Ag2SiO5 (C2/m)
functional: r²SCAN
largest atom-resolved magnetic moment: 0.57 μB
magnetisation μ_0M: 0.00 T
energy change from FM to the most stable non-FM ordering: -3 meV per magnetic atom

CuLa2SiN4 (P-1)
functional: r²SCAN
largest atom-resolved magnetic moment: 0.12 μB
magnetisation μ_0M: 0.01 T
absolute value of the spin polarization at E_F: 17 %
energy change from FM to the most stable non-FM ordering: 28 meV per magnetic atom

Ba2CoReO6 (Fm-3m)
functional: r²SCAN+U
largest atom-resolved magnetic moment: 2.60 μB
magnetisation μ_0M: 0.18 T
energy change from FM to the most stable non-FM ordering: 31 meV per magnetic atom

Mn2TiC (I4/mmm)
functional: r²SCAN
largest atom-resolved magnetic moment: 2.75 μB
magnetisation μ_0M: 0.00 T
absolute value of the spin polarization at E_F: 0.00 %
energy change from FM to the most stable non-FM ordering: -298 meV per magnetic atom

V4KS8 (R3m)
functional: r²SCAN
remark: the magnetic order is undecided
largest atom-resolved magnetic moment: 1.26 μB
magnetisation μ_0M: 0.19 T
absolute value of the spin polarization at E_F: 100 %
energy change from FM to the most stable non-FM ordering: 0.0 meV per magnetic atom

MnPd4 (I4/m)
functional: r²SCAN
largest atom-resolved magnetic moment: 4.21 μB
magnetisation μ_0M: 0.00 T
absolute value of the spin polarization at E_F: 0.00 %
energy change from FM to the most stable non-FM ordering: -38 meV per magnetic atom

Mo3Ba4O10 (I4/mmm)
functional: r²SCAN+U
largest atom-resolved magnetic moment: 1.06 μB
magnetisation μ_0M: 0.00 T
energy change from FM to the most stable non-FM ordering: -142 meV per magnetic atom

NbMnP2O6 (P1)
functional: r²SCAN+U+rVV10
largest atom-resolved magnetic moment: 4.23 μB
magnetisation μ_0M: 0.00 T
energy change from FM to the most stable non-FM ordering: -2 meV per magnetic atom